| formula | symmetry | system | theory | remark | result |
|---|---|---|---|---|---|
| monoclinic barium selenite | P2₁/c | - | r2SCAN meta-GGA | - | E above hull 40 meV/atom; cohesive energy E_c 4.64 eV per atom; theoretical density 4.79 g/cm³ |
| monoclinic In1 Ir1 O4 | P2/c | - | r2SCAN meta-GGA | - | worst-axis ρ_0λ 348 ×10⁻¹⁶ Ω m² |
| rhombohedral Lu2 Sb1 Te1 | R3̄m | - | r²SCAN+rVV10 | - | net magnetic moment μ 0.00 μ_B/atom |
| orthorhombic Co1 Nb1 Sb3 Ta1 | I2₁2₁2₁ | - | r2SCAN meta-GGA | - | density of states within about 0.4 eV of the Fermi energy 0.619 states/eV per atom; spin polarization near E_F -10.44 %; maximum site-projected spin moment 1.712 μ_B |
| tetragonal Ge2 Ir1 La1 Pd1 | I4̄m2 | - | r2SCAN meta-GGA | - | theoretical VBM–CBM gap 0.00 eV |
| tetragonal Co1 Fe1 P1 | P4/nmm | - | r2SCAN meta-GGA | - | net magnetic moment μ 0.00 μ_B/atom |
| tetragonal Fe2 Pd9 Sb1 | P4/mmm | - | r2SCAN meta-GGA | - | mean atoms-in-molecules (AIM) basin volume for Fe 10.9 Å³; mean atoms-in-molecules (AIM) basin volume for Pd 15.7 Å³; mean atoms-in-molecules (AIM) basin volume for Sb 16.9 Å³ |
| triclinic C₂₀H₂₈AuS₆ | P1̄ | - | r²SCAN+rVV10 | - | formation energy from the elements -0.08 eV per atom |
| orthorhombic As1 Au1 Na2 | Cmcm | - | r²SCAN+SOC | The undoped crystal's own electrons and holes change the coefficient by 10 μV/K or more up to 10¹⁹ per cm³ at 600 K and up to 10¹⁹ at 900 K, and the second set's often at heavier doping and lower temperature too. Those values, of which some even have their sign reversed, hang on the gap, and on giving electrons and holes the same relaxation time. r2SCAN usually makes a gap too narrow. HSE06 gives these bands a gap of 0.69 eV | thermoelectric power of the undoped crystal parallel to the c axis at 300 K -51 uV/K; thermoelectric power of the undoped crystal parallel to the c axis at 600 K -69 uV/K; thermoelectric power of the undoped crystal parallel to the c axis at 900 K -84 uV/K |
| cubic Li1 Ni2 Sn1 | Fm3̄m | - | PBEsol+SOC | - | electron–phonon coupling constant λ 0.33; relative contribution of the three lowest phonon branches to λ 69 %; SC transition temperature (Tc) 0.00 K; anisotropic T_c 0.00 K; Sommerfeld constant γ including the electron-phonon factor (1 + λ) 7.2 mJ/(K² mol of formula units); D(E_F) including both spins 0.58 per eV per atom |
| cubic Nb2 Ta1 Ti1 | Fm3̄m | - | r2SCAN meta-GGA | - | formation energy from the elements 0.04 eV per atom |
| orthorhombic Ca2 Pd3 Sn5 | Cmc2₁ | - | r2SCAN meta-GGA | - | mean atoms-in-molecules (AIM) basin volume for Ca 14.0 Å³; mean atoms-in-molecules (AIM) basin volume for Pd 23.2 Å³; mean atoms-in-molecules (AIM) basin volume for Sn 24.9 Å³ |
| monoclinic Li2 Pu1 Te4 Y1 | P2/m | - | r²SCAN+rVV10 | - | electron mass 5° off the ab-plane normal 5.2 mₑ; electron effective mass along [010] 13 mₑ; electron effective mass at 5° from the a axis 20 mₑ |
| Lu2Al2GaN5 | R-3m | -1.2% uniaxial strain along [1-100] | PET-OMAD-S (machine-learned potential) | - | E_strain 1.904 meV/atom; uniaxial stress (tension positive) -5.085 GPa |
| orthorhombic Fe2 Pd1 Pt1 | Cmmm | - | r²SCAN+SOC | - | magnetocrystalline anisotropy energy per unit volume 3.16 MJ/m³; E_MCA 0.54 meV per magnetic atom; μ₀H_a 5.3 T; hardness parameter κ 1.33; upper bound on (BH)_max 446 kJ/m³; spin magnetization 1.50 T |
| RuTiAl | I4mm | +2.25% shear strain between [110] and [001] | HSE12 | - | net magnetic moment μ 0.33 μ_B/atom |
| trigonal Eu1 Lu2 S3 | P3̄m1 | - | r2SCAN meta-GGA | - | m(Eu) 6.79 μ_B |
| triclinic O11 Pb2 Se2 V2 | P1̄ | - | r2SCAN meta-GGA | - | a 6.864 Å; lattice parameter b 7.191 Å; c 9.865 Å; unit-cell parameter α 96.62 °; interaxial angle β 93.55 °; γ 95.54 ° |
| tetragonal Ca1 Ge1 Mn1 | P4/nmm | - | r2SCAN meta-GGA | - | average Ca Bader charge 1.36 e; average Mn Bader charge 0.42 e; average Ge Bader charge -1.78 e |
| triclinic Co1 O8 P2 Sr1 Zn1 | P1̄ | - | r²SCAN+U | - | net magnetic moment μ 0.00 μ_B/atom |
| tetragonal Nb2 Pd1 | I4/mcm | - | PET-OMat-S (machine-learned potential) | - | softest optical mode frequency at q = 0 (negative if unstable) 82.02 cm⁻¹ |
| hexagonal C3 Hf4 Sb1 | P6₃/mmc | - | r2SCAN meta-GGA | - | compression modulus 189 GPa |
| cubic LaPd₃(111) on a hexagonal BN(0001) substrate | - | - | r²SCAN+rVV10 | - | shortest interatomic distance across the interface 3.10 Å; interface dipole Δ 0.82 eV |
| NaAs | P212121 | - | perturbation theory (r²SCAN) | - | high-frequency dielectric constant ε_∞ used in the AMSET calculation 8.4 |